First-principles data

1. HfSb [Cmcm, no. 63]: r2SCAN (remark: metallic, and in good metals electrons carry most of the heat) K/G 1.65, compressional wave velocity 4.17 km/s, sound velocity v_T (shear mode) 2.42 km/s, average speed of sound 2.68 km/s, T_D 281 K, minimal lattice thermal conductivity (k_min) 0.62 W/m·K
2. CaCd₂As₂ [P-3m1, no. 164], at 300 K: r2SCAN frequency ω at which the normalized cumulative κ_L reaches 50% 37 cm⁻¹, frequency ω at which the normalized cumulative κ_L reaches 90% 82 cm⁻¹
3. Rb₂Au₂Pb [C2/c, no. 15]: r2SCAN resistivity × MFP, worst axis 80.1 ×10⁻¹⁶ Ω m²
4. Y₃NiIn₂Ga₃ [P-62m, no. 189]: r2SCAN real part ε_1 of the complex permittivity for 633 nm light 3.4, dielectric loss factor ε″ at 633 nm wavelength 19
5. strontium aluminum niobate [I4/m, no. 87], +2.4% uniaxial strain along [110], other dimensions held: r2SCAN (remark: doubtful; without LO-TO splitting) maximum zone-center phonon frequency (no LO-TO splitting) 825 cm⁻¹
6. Nb2CP [P63/mmc], (10-10) surface: r2SCAN surface energy 1.91 J m⁻²
7. MgNiSn4 [I4/mcm]: r2SCAN main component V_zz of the EFG tensor at Mg -0.64 ×10²¹ V/m², magnesium electric field gradient (EFG) asymmetry parameter 0.00, Mg quadrupolar coupling constant C_Q (absolute value) 3.07 MHz, frequency of the uppermost Mg NQR line 0.920 MHz, main component V_zz of the EFG tensor at Ni -2.41 ×10²¹ V/m², nickel electric field gradient (EFG) asymmetry parameter 0.00
8. Ba₂TiSi₂O₈ [P4bm, no. 100], neutral barium vacancy (V_Ba), Ba-rich: r2SCAN total magnetic moment change ΔM 0.0 μ_B
9. RhGa4Al [I4/mcm]: r2SCAN bulk modulus B 102 GPa
10. caesium hexachloroplumbate(IV) [P-3m1, no. 164], (10-10)-oriented surface, 6.3 Å film: SevenNet-l3i5 (machine-learned potential) surface energy 0.07 J m⁻²
11. PbSH₂ [Cm, no. 8]: HSE06 calculated electronic band gap 2.33 eV
12. Cu2AlBS4 [I-4]: r2SCAN ion-clamped dielectric constant 6.79, ionic dielectric constant ε_ion 1.75, refr. index 2.61, birefringence Δn 0.035, below-bandgap Fresnel reflectance 0.198, electronic contribution to the polarizability 20.3 Å³ per formula unit